{"compound": "Ga3Zn", "space_group": "P4/mmm, #123", "method": "r²SCAN", "colour CIELAB (L*)": 95, "colour CIELAB (a*)": 0.00, "colour CIELAB (b*)": -1, "colour CIELAB (C*)": 1}
{"compound": "IrNi4Ta", "space_group": "F-43m, #216", "method": "r²SCAN", "colour CIELAB (L*)": 81, "colour CIELAB (a*)": 1, "colour CIELAB (b*)": 2, "colour CIELAB (C*)": 3}
{"compound": "Ir2V3Ta3", "space_group": "Pmm2, #25", "method": "r²SCAN", "colour CIELAB (L*)": 85, "colour CIELAB (a*)": -2, "colour CIELAB (b*)": 3, "colour CIELAB (C*)": 3}
{"compound": "CaIrIn2Al2", "space_group": "Pmma", "method": "r²SCAN", "colour CIELAB (L*)": 80, "colour CIELAB (a*)": 0.00, "colour CIELAB (b*)": -4, "colour CIELAB (C*)": 4}